Ca₂VO₃ (P3̄m1, No. 164); r2SCAN+DMFT at 600 K; share of one kind of magnetic ion in the states at the poorer edge of the gap by DMFT 76 %